DFT results

According to r²SCAN+U, MnAs2O7 (P21) has a largest sphere-integrated spin magnetic moment of 2.60 Bohr magnetons and an energy by which the best altermagnetic configuration is favored over the best non-altermagnetic one of -2.7 meV per magnetic atom.
At the r²SCAN+U level, IrMnO₄ (No. 14) shows a largest sphere-integrated spin magnetic moment of 2.64 Bohr magnetons, an average spin splitting within 1 eV below the valence band maximum of 0.145 eV, an average spin splitting in the lowest 1 eV of unoccupied states of 0.10 eV, a maximal spin polarization P of the charge current of 71 % and an energy by which the best altermagnetic configuration is favored over the best non-altermagnetic one of 2.3 meV per magnetic atom.
According to r²SCAN+U, CaNi₂P₄O₁₄ (No. 1) has a largest sphere-integrated spin magnetic moment of 1.80 Bohr magnetons.
At the r²SCAN+U level, Ga₂FeTeO₈ (No. 65) shows a largest sphere-integrated spin magnetic moment of 3.55 Bohr magnetons.
According to DFT (r2SCAN), Zn₅CoHf₆ (No. 71) has a largest sphere-integrated spin magnetic moment of 1.73 Bohr magnetons.
At the DFT (r2SCAN) level, Al₉Co₄Zr₁₁ (No. 65) shows a largest sphere-integrated spin magnetic moment of 0.97 Bohr magnetons, an average spin splitting within 1 eV below the valence band maximum of 0.029 eV, an average spin splitting in the lowest 1 eV of unoccupied states of 0.031 eV and a maximal spin polarization P of the charge current of 11 %.
According to DFT (r2SCAN), UPbNa₂S₄ (No. 10) has a largest sphere-integrated spin magnetic moment of 1.92 Bohr magnetons.
At the DFT (r2SCAN) level, IrNi₃Cr (No. 11) shows a largest sphere-integrated spin magnetic moment of 2.55 Bohr magnetons.
At the DFT (r2SCAN) level, Ti₂CrS₄ (No. 12) shows a largest sphere-integrated spin magnetic moment of 3.10 Bohr magnetons.
At the r²SCAN+rVV10 level, U2H2BrCl3 (P3m1) shows a largest sphere-integrated spin magnetic moment of 2.30 Bohr magnetons.
According to r²SCAN+U+rVV10, ZnNi₂O₅ (No. 59) has a largest sphere-integrated spin magnetic moment of 1.38 Bohr magnetons and an energy by which the best altermagnetic configuration is favored over the best non-altermagnetic one of -236 meV per magnetic atom.
At the DFT (r2SCAN) level, Fe2Al3Si (Fd-3m) shows a largest sphere-integrated spin magnetic moment of 1.27 Bohr magnetons and an energy by which the best altermagnetic configuration is favored over the best non-altermagnetic one of -25 meV per magnetic atom.
At the DFT (r2SCAN) level, TcThBa₂O₆ (No. 225) shows a largest sphere-integrated spin magnetic moment of 1.69 Bohr magnetons.
According to DFT (r2SCAN), Ni₉V₂Sc (No. 123) has a largest sphere-integrated spin magnetic moment of 0.73 Bohr magnetons.
At the DFT (r2SCAN) level, InZn₂Ti₃ (No. 123) shows a largest sphere-integrated spin magnetic moment of 0.82 Bohr magnetons.
At the r²SCAN+U level, VCa₂O₄ (No. 122) shows a largest sphere-integrated spin magnetic moment of 0.71 Bohr magnetons, an average spin splitting within 1 eV below the valence band maximum of 0.000 eV, an average spin splitting in the lowest 1 eV of unoccupied states of 0.004 eV and an energy by which the best altermagnetic configuration is favored over the best non-altermagnetic one of 1.0 meV per magnetic atom.